Calculated properties

When Sc$_2$RuGa [#123] is calculated with r2SCAN meta-GGA, the mean Bader basin volume (Sc) is 10.8 Å³, the mean Bader basin volume (Ru) is 25.5 Å³ and the mean Bader basin volume (Ga) is 22.3 Å³.
We ran r2SCAN meta-GGA on Hf$_4$GaSi [#124] (remark: metallic, and in good metals electrons carry most of the heat) and found that its bulk over shear modulus is 1.48, its longitudinal sound speed is 4.69 km/s, its transverse sound speed is 2.80 km/s, its mean sound speed is 3.10 km/s, its Debye temperature is 345 K and its minimum lattice thermal conductivity is 0.80 W/(m K).
We ran r2SCAN meta-GGA on CePr$_3$Pm$_2$N$_6$ [#12] and found that its volume is 16.9 Å³/atom.
We ran r2SCAN+rVV10 on Ba$_3$AgUS$_6$ [#167] and found that its largest spin moment within a sphere is 1.16 μB and its best other order less best altermagnet is -0.4 meV per magnetic atom.
When LiNO3 [R-3c, rhombohedral] is calculated with rev-vdW-DF2, the volume is 9.6 Å³/atom.
When CoNiFeCu [#25] ((001) in-plane biaxial strain of +1.5%) is calculated with DFT (PBEsol), the net moment is 1.18 μB/atom.
We ran r2SCAN meta-GGA on V6GaAl [Amm2] and found that its volume is 13.7 Å³/atom.
When MnPd$_9$Pt$_2$ [#123] is calculated with r2SCAN meta-GGA, the field gradient Vzz (Mn) is -0.20 ×10²¹ V/m², the field gradient's asymmetry (Mn) is 0.00, the quadrupole coupling size (Mn) is 1.63 MHz and the highest NQR line (Mn) is 0.489 MHz.
When indium(110) grown on Sr$_4$As$_2$O(001) is calculated with r2SCAN+rVV10, the shortest distance across is 2.81 Å and the interface dipole is 1.60 eV.
When Sr16PtTe15O64 [P2] is calculated with HSE06 hybrid DFT, the calculated band gap with spin-orbit coupling is 2.06 eV.
We ran r2SCAN meta-GGA on Fe$_2$RhAl$_4$ [#10] and found that its elastic constant (C44) is 62.1 GPa, its elastic constant (C55) is 92.0 GPa, its elastic constant (C66) is 60.9 GPa, its elastic constant (C15) is -11.2 GPa, its elastic constant (C25) is 18.5 GPa and its elastic constant (C35) is -3.1 GPa.
When Hf4FeSn2 [I4/mcm] is calculated with r2SCAN meta-GGA, the shear modulus is 45 GPa and the Young's modulus is 115 GPa.